Formula & Space group & Case & Functional & Result \\
\hline
ZnPtTeO$_{6}$ & P-31c & evaluated at temperature T = 600 K & r²SCAN & frequency at which the normalised accumulated lattice thermal conductivity reaches 50% 72 1/cm; frequency at which the normalised accumulated lattice thermal conductivity reaches 90% 233 1/cm \\
HgGaCl$_{4}$ & P-1 & - & HSE06 & calculated E$_{gap}$ 3.87 eV \\
CuInHfTe$_{2}$S & Cmcm & - & r²SCAN & mean atoms-in-molecules (AIM) charge on Cu 0.30 e; mean atoms-in-molecules (AIM) charge on In 0.66 e; mean atoms-in-molecules (AIM) charge on Hf 1.93 e; mean atoms-in-molecules (AIM) charge on Te -0.86 e; mean atoms-in-molecules (AIM) charge on S -1.16 e \\
RbNa$_{2}$LiCl$_{4}$ & Cmcm & - & r²SCAN+rVV10 & E above hull 13 meV per atom; E$_{coh}$ 3.41 eV atom⁻¹; density ρ 2.42 g/cc \\